Crystal	Space group	Case	Functional	Remark	Result	measured
C4HfMoZr2 (11-20)	R3m	8.1 Å thick layer	N12	-	DOS within ~0.2 eV of EF 0.326 states/eV per atom	-
Heusler ZrAu2In	Fm-3m	-	PBEsol	-	DOS within ~0.2 eV of EF 0.345 states/eV per atom; free-carrier plasma energy averaged over all directions 5.222 eV; product of resistivity and electron mean free path, averaged over directions 14.32 10⁻¹⁶ Ω m²	-
NbRuSi	P-6m2	(10-10) biaxial strain, ε = +2%	BLYP	-	DOS within ~0.2 eV of EF 0.628 states/eV per atom; mean Fermi velocity ⟨vF⟩ 4.554 10⁵ m/s; elastic strain energy 11.00 meV per atom; average in-plane stress (tensile positive) 5.388 GPa	-
GePbC	P-3m1	-	r2SCAN+rVV10	-	DOS within ~0.2 eV of EF 0.155 states/eV per atom	-
Fe3Ni	P2/m	+2% uniaxial strain along [100], other dimensions held	LDA (VWN)	-	DOS within ~0.2 eV of EF 1.133 states/eV per atom; mean Fermi velocity ⟨vF⟩ 2.534 10⁵ m/s; spin polarization ratio near the Fermi energy -31.60 %; maximum site-projected spin moment 2.435 μB	-
InSc2Te2Y	P4mm	(001) biaxial strain, ε = +0.8%	PBEsol	-	DOS within ~0.2 eV of EF 0.974 states/eV per atom; elastic strain energy 0.553 meV per atom; average in-plane stress (tensile positive) 0.622 GPa	-
Ni3PdSc4	R-3m	-	SCAN	-	DOS within ~0.2 eV of EF 0.654 states/eV per atom	-
Mo2WN	P63/mmc	-	PBEsol	-	DOS within ~0.2 eV of EF 0.684 states/eV per atom	-
LaMg5Sr4	P4/mmm	-	vdW-DF	-	DOS within ~0.2 eV of EF 0.874 states/eV per atom	-
ordered Hf0.5Ti1.5CN	Pmmm	-	HSE12	-	DOS within ~0.2 eV of EF 0.191 states/eV per atom	-
CoHf2In	P4/mmm	-	r2SCAN+SOC	-	DOS within ~0.2 eV of EF 0.659 states/eV per atom; maximum site-projected spin moment 1.474 μB; largest magnitude of the atomic orbital moment μL 0.072 μB	-
ordered Mn2CoSn0.5Si0.5	P-4m2	-	r2SCAN	-	DOS within ~0.2 eV of EF 0.898 states/eV per atom; spin polarization ratio near the Fermi energy -37.30 %; maximum site-projected spin moment 3.096 μB	-
BaPbPdSi2	I4mm	constrained to the BaPdGeSi2 lattice	r2SCAN	-	DOS within ~0.2 eV of EF 0.318 states/eV per atom	-
AgAlCu	P-3m1	constrained to the PtCuAl lattice	rVV10	-	DOS within ~0.2 eV of EF 0.215 states/eV per atom	-
Ag2Ba3Mg	P4/mmm	constrained to the Ca3MgAg2 lattice	AM05	-	DOS within ~0.2 eV of EF 0.918 states/eV per atom	-
CoSi (cobalt monosilicide)	Pnma	-	LDA	-	DOS within ~0.2 eV of EF 0.664 states/eV per atom; maximum site-projected spin moment 0.000 μB; spin polarization ratio near the Fermi energy -12.43 %	-
MgSn5	P-6m2	-	PBEsol	-	DOS within ~0.2 eV of EF 0.510 states/eV per atom; free-carrier plasma energy averaged over all directions 8.461 eV; in-plane Drude plasma frequency 9.052 eV; Drude plasma energy ħω_p along the c axis 7.134 eV; product of resistivity and electron mean free path, averaged over directions 8.398 10⁻¹⁶ Ω m²; ρλ perpendicular to the c-axis 7.616 10⁻¹⁶ Ω m²	-
HoPO4	-	(110) film, about 10 Å thick, with Se for the outermost O	PBEsol	doubtful	DOS within ~0.2 eV of EF 0.671 states/eV per atom	-
CdSnN2 (cadmium tin nitride)	R-3m	-	WC	-	DOS within ~0.2 eV of EF 0.098 states/eV per atom	-
BaCu2GeSn	I4mm	(001) in-plane biaxial strain of +2.4%, no out-of-plane cell relaxation	optB88-vdW	-	DOS within ~0.2 eV of EF 0.418 states/eV per atom	-
ordered PbSi1.5Ge0.5C2	I-4m2	-	PBEsol	-	DOS within ~0.2 eV of EF 0.144 states/eV per atom	-
Ta2Ni3Ir	R-3m	-	r2SCAN-L	doubtful: the average over energy may be far from the value at the Fermi level itself, and can even change the other way	DOS within ~0.2 eV of EF 1.104 states/eV per atom	-
MgPb2Fe2S5	R3m	-	OFR2	-	DOS within ~0.2 eV of EF 0.561 states/eV per atom; spin polarization ratio near the Fermi energy -80.92 %; maximum site-projected spin moment 3.372 μB	-
Ge3PbC4	Pm	-	HSE06	-	DOS within ~0.2 eV of EF 0.163 states/eV per atom	-
FeRh	I4_1/amd	-	optPBE-vdW	-	DOS within ~0.2 eV of EF 1.414 states/eV per atom; mean Fermi velocity ⟨vF⟩ 2.424 10⁵ m/s; spin polarization ratio near the Fermi energy 14.82 %; maximum site-projected spin moment 2.620 μB	FeRh (CsCl type, Pm-3m): ordered moment = 3.2 μB (for Fe, ferromagnetic phase, neutron diffraction)
Mo5Rh2Ta	P-4m2	constrained to the TaV5Rh2 lattice	r2SCAN	-	DOS within ~0.2 eV of EF 1.020 states/eV per atom	-
MgHf2Ir3	P4/mmm	(101) surface, 12.0 Å film	MS0	-	DOS within ~0.2 eV of EF 0.454 states/eV per atom	-
AgAu3	Pmm2	-	WC	doubtful	DOS within ~0.2 eV of EF 0.314 states/eV per atom	-
ordered AlSe0.2S0.8	Immm	constrained to the Sc5SeS4 lattice	r2SCAN+SOC	-	DOS within ~0.2 eV of EF 0.404 states/eV per atom	-
CNTi8	Fm-3m	-	TPSS	-	DOS within ~0.2 eV of EF 1.276 states/eV per atom	-
CoRu5Ta2	P4/mmm	(100) biaxial strain, ε = +3%	LDA	-	DOS within ~0.2 eV of EF 1.201 states/eV per atom	-
GaSiZn4	Pmmm	-	r2SCAN	-	DOS within ~0.2 eV of EF 0.296 states/eV per atom; free-carrier plasma energy averaged over all directions 10.50 eV; product of resistivity and electron mean free path, averaged over directions 6.642 10⁻¹⁶ Ω m²	-